DFT results

r2SCAN meta-GGA predicts that Be2GeCN4 (space group #82) has a net moment of 0.00 μB per atom.
PET-OMat-S (machine-learned potential) predicts that CuCa2Ge2 (space group #12) (-1% strain applied along the [100] axis) has a volume of 21.5 Å³ per atom.